Simulation summary

MnPdP in #59, magnetic moments in a 90° spiral by LDA → net magnetic moment μ 0.00 Bohr magnetons per atom
Ba3PbUS6 in R-3c by r²SCAN+rVV10 → net magnetic moment μ 0.00 Bohr magnetons per atom
calcium magnesium silicide in #216 by r2SCAN → net magnetic moment μ 0.00 Bohr magnetons per atom
Cu2InS3 in Fdd2 by r2SCAN → net magnetic moment μ 0.00 Bohr magnetons per atom